Sr3Se2S (No. 71) by r2SCAN+rVV10 → calculated energy gap 2.6 eV
CsRb4F5 (No. 12) by r2SCAN → d_NN(Rb–F) 2.78 Å, d_NN(Cs–F) 2.93 Å
LiPuF6 (No. 148) by r2SCAN+U → E_hull 0.0 meV atom⁻¹, density 5.50 g/cm3
PbZn4S2Se3 (No. 160) by r2SCAN+rVV10 → calculated direct gap E_g,dir 1.385 eV
CaPdSn (No. 129) by SevenNet-l3i5 (machine-learned potential) → elastic stiffness coefficient c44 8.67 GPa, Poisson's ratio ν_H in the Hill approximation 0.370, polycrystalline longitudinal sound velocity 3.076 km/s, transverse acoustic velocity v_T in polycrystalline form 1.396 km/s, elastic Debye temperature θ_D 160.3 K
RbSr2GdSn12O16 (No. 143) by r2SCAN → formation enthalpy -1.8 eV atom⁻¹
Ba2SiSe4 (P21/m), P on Si's site by HSE06 → E(+/−) - E_VBM 1.86 eV, E_CBM - E(+/−) 1.39 eV
HfRhP (No. 62) by r2SCAN → worst-axis resistivity scaling figure of merit ρ_0 × λ 201 ×10⁻¹⁶ Ω m²
Fe5Co3 (No. 229) by r2SCAN (remark: metallic, and in good metals electrons carry most of the heat) → Pugh's ratio B/G 1.68, compressional wave velocity 6.67 km/s, v_t 3.84 km/s, Debye-averaged speed of sound 4.26 km/s, θ_Debye 564 K, minimum lattice thermal conductivity κ_min 1.6 W/(m K)
CdGaAlS4 (I-4) by r2SCAN → electron effective mass m* 0.28 m₀
4H-SiC(0001)–Mg3La interface by r2SCAN with HSE06 band edges (remark: this method failed its lab check) → Schottky barrier height for electrons 1.16 eV, Schottky barrier height for holes 1.97 eV
tetragonal silicon disulfide (No. 122) by r2SCAN → effective e_33 along the optimum direction 0.07 C/m², max. longitudinal piezo coefficient d 1.8 pC/N, largest shear piezoelectric strain coefficient 9.0 pC/N, hydrostatic d coefficient magnitude 0.0 pC/N, longitudinal g_max 29.3 mV m/N, maximum thickness-mode electromechanical coupling coefficient k_t² 0.1 %
krypton (No. 225), at 4 GPa by HSE06+D3 → a-axis lattice constant 5.116 Å, density 4.156 g/cm3, average distance from each atom to its closest neighbor 3.618 Å, shortest bond length from Kr to its first coordination sphere 3.618 Å, longest Kr bond length in the first coordination shell 3.618 Å, volume change -38.61 %; vs observed: Kr (solid, Fm-3m) at ambient pressure: a = 5.69 Å (solid), density = 2.801 g/cm³ (solid at melting point)
Hf3Bi (No. 63) by r2SCAN → CIELAB lightness 77, redness (a*) 1, CIELAB b* 2, chroma (C*_ab) 2
LaCoSn6 (No. 123) by r2SCAN → cell volume per atom 26 A^3/atom
BaDyCuTe3 (No. 63) by r2SCAN+rVV10 shifted to the HSE06 gap → refractive index along the a axis at 589 nm 3.28, refractive index along the b axis at 589 nm 3.19, index of refraction for c-polarized light (589 nm) 3.29